When KRbLaYTe4 in P2/m, monoclinic ((001) plane strained biaxially by +1.6%) is calculated with r2SCAN, the E(ε) − E(0) is 3.411 meV atom⁻¹ and the mean biaxial stress (tension positive) is 0.868 GPa.
We ran Stillinger-Weber (force field) on CdZnSe2 in R3m (-1% biaxial strain in the (0001) plane) and found that its E(ε) − E(0) is 2.087 meV atom⁻¹ and its mean biaxial stress (tension positive) is -1.337 GPa.
When MnFeB2 in Amm2, orthorhombic ((001) plane strained biaxially by +4.5%) is calculated with MACE-MPA-0 (machine-learned potential), the E(ε) − E(0) is 36.21 meV atom⁻¹ and the mean biaxial stress (tension positive) is 14.98 GPa.
We ran GFN1-xTB (tight binding) on ordered In0.8Al0.2P0.8Sb0.2 in R3m, rhombohedral (uniaxial [0001] strain of -0.5%) and found that its E(ε) − E(0) is 0.165 meV atom⁻¹ and its uniaxial stress (tension positive) is -0.411 GPa.